Q: What does HSE06 give for Ta2FeCoNi4 (Cmmm) (remark: doubtful: the cell isn't fully relaxed)?
A: The cell volume (Z = 2) is 204.1 Å³.

Task: estimate the r2SCAN result for BeCoB (Pnma).
Answer: cell volume 89.04 Å³ and number of formula units Z 4

Q: What does r2SCAN give for Li3AgGe2O6 (P21)?
A: The cell volume (Z = 2) is 285.5 Å³.

Task: estimate the r2SCAN result for InAuSc2 (P4/mmm).
Answer: cell volume 83.64 Å³ and number of formula units Z 1

Q: What does HSE06 give for Ni2TiHfGe4 (P4mm)?
A: The cell volume is 121.0 Å³ and the number of formula units Z is 1.

Q: What does PBEsol give for CoFe2YC (P4/mmm)?
A: The cell volume is 58.05 Å³ and the number of atoms in the cell is 5.

Task: estimate the r²SCAN+rVV10 result for Ni4HfAs4 (Imm2).
Answer: cell volume 2079 Å³, number of formula units Z 16 and volume per atom 14.44 Å³

Task: estimate the r2SCAN result for Sn2Cu3Ni3 (Pm).
Answer: cell volume 105.4 Å³ and number of formula units Z 1

Q: What does SevenNet-0+D3(BJ) (machine-learned potential) give for orthorhombic CaBr2?
A: The cell volume (Z = 2) is 194.9 Å³.

Q: What does PBEsol give for Sc5C (R-3m)?
A: The cell volume (hexagonal axes, 18 atoms) is 372.5 Å³ and the volume per atom is 20.69 Å³.

Q: What does r2SCAN give for TlTaO3 (Fd-3m)?
A: The cell volume is 1212 Å³, the number of formula units Z is 16 and the volume per atom is 15.15 Å³.

Q: What does r²SCAN+U give for Fe2BP3O12 (P63/m)?
A: The cell volume is 416.2 Å³, the number of formula units Z is 2 and the volume per atom is 11.56 Å³.

Q: What does r²SCAN+rVV10 give for C12H36Cl12O6S6Tc3 (P-1)?
A: The cell volume (75 atoms) is 987.8 Å³.

Task: estimate the PBEsol result for Si5C3 (P3m1).
Answer: cell volume (8 atoms) 96.89 Å³ and volume per atom 12.11 Å³

Q: What does GFN1-xTB (tight binding) give for SiGe8C (R3m)?
A: The cell volume (hexagonal axes, Z = 3) is 655.1 Å³ and the volume per atom is 21.84 Å³.

Task: estimate the PBEsol result for CuNa2Cl3 (I4/mmm).
Answer: cell volume 234.6 Å³, number of atoms in the cell 12 and volume per atom 19.55 Å³

Task: estimate the r²SCAN+rVV10 result for HgPtSr2 (Amm2).
Answer: cell volume 232.0 Å³ and number of formula units Z 2

Task: estimate the r2SCAN result for L12 TiIr3 (Pm-3m).
Answer: cell volume 57.10 Å³, number of formula units Z 1 and volume per atom 14.28 Å³

Q: What does r2SCAN give for SnGeCSi5 (P222)?
A: The cell volume is 151.8 Å³ and the number of formula units Z is 1.

Task: estimate the r²SCAN+rVV10 result for NaBeInCl4 (P21/m).
Answer: cell volume (14 atoms) 332.6 Å³ and volume per atom 23.76 Å³

Task: estimate the PBEsol result for Zn2Hg3CdSe6 (P3m1).
Answer: cell volume 319.8 Å³ and number of formula units Z 1

Task: estimate the r²SCAN+rVV10 result for HfSe2O8 (P-3m1).
Answer: cell volume (11 atoms) 158.7 Å³

Q: What does r2SCAN give for ZnCoGe (P42/mmc)?
A: The cell volume is 85.98 Å³ and the number of formula units Z is 2.

Q: What does r²SCAN+rVV10 give for Ir6PtSb6Te4S6 (P1)?
A: The cell volume is 469.4 Å³ and the number of atoms in the cell is 23.

Q: What does PET-OMat-S (machine-learned potential) give for TlCdAsSe (R3m)?
A: The cell volume (hexagonal axes) is 374.5 Å³, the number of atoms in the cell is 12 and the volume per atom is 31.21 Å³.

Q: What does r2SCAN give for Al16Pd7Zr6 (Fm-3m)?
A: The cell volume (116 atoms) is 1892 Å³.

Q: What does MACE-MPA-0 (machine-learned potential) give for zinc-blende BeTe?
A: The cell volume (Z = 4) is 185.4 Å³ and the volume per atom is 23.18 Å³.

Task: estimate the SevenNet-l3i5 (machine-learned potential) result for Sc8LiMg3 (Cm).
Answer: cell volume (Z = 2) 570.4 Å³

Q: What does PET-OMat-S (machine-learned potential) give for rock-salt CaTe?
A: The cell volume is 262.1 Å³, the number of formula units Z is 4 and the volume per atom is 32.77 Å³.

Task: estimate the r²SCAN+rVV10 result for InRbH2 (Cmcm).
Answer: cell volume (16 atoms) 368.2 Å³

Q: What does PBEsol give for Ga3Y (Pm-3m)?
A: The cell volume is 74.55 Å³, the number of formula units Z is 1 and the volume per atom is 18.64 Å³.

Task: estimate the r²SCAN+rVV10 result for MnCl3 (R3).
Answer: cell volume (hexagonal axes) 547.0 Å³, number of formula units Z 6 and volume per atom 22.79 Å³